Q: What does r²SCAN+rVV10 give for Fe2B (101) deposited on Cu (100), lattice match 2?
A: The separation work is 3.52 J m-2, the minimum distance across the interface d_min is 2.10 Å and the contact potential V_c is -0.411 eV.

Task: estimate the r2SCAN meta-GGA result for Cu at infinite dilution in Nb6Zn7 (R-3m, No. 166) (remark: it replaces Zn).
Answer: ΔH_sol at saturation 0.05 eV and ΔV on adding the solute -1.9 Å³ per solute atom

Q: What does r²SCAN + SOC give for C13H14ClN3O2 (P21, No. 4)?
A: The spin-splitting energy ΔE (VB) is 0.00 meV and the spin splitting of the conduction band is 1 meV.

Task: estimate the r2SCAN meta-GGA result for Ba7Pt(BO3)6 (R-3, No. 148).
Answer: Δa/a_0 in percent at a ΔV/V_0 of 1% 0.45 and percent change in lattice parameter c per 1% change in volume 0.10

Q: What does r2SCAN meta-GGA give for LuAl3C3 (P63/mmc, No. 194)?
A: The rigidity modulus is 152 GPa and the Young's modulus of elasticity is 353 GPa.

Task: estimate the r²SCAN+rVV10 result for Pb (111) on SrF2 (111) (remark: this method failed a lab check: a work of adhesion's change between two substrates).
Answer: ideal work of separation (W_sep) 0.280 J m-2, effective work of adhesion min(W_sep, 2γ_metal) 0.280 J m-2 and Young contact angle θ_Y 114 degrees

Task: estimate the r2SCAN meta-GGA result for Ca2SnN (Cmcm, No. 63).
Answer: compression modulus 55 GPa

Task: estimate the EV93 result for YGa3N4 (I-42m, No. 121).
Answer: one-third of the trace of the high-frequency dielectric tensor 6.163, orientationally averaged refractive index in the long-wavelength limit 2.483 and n_e − n_o -0.007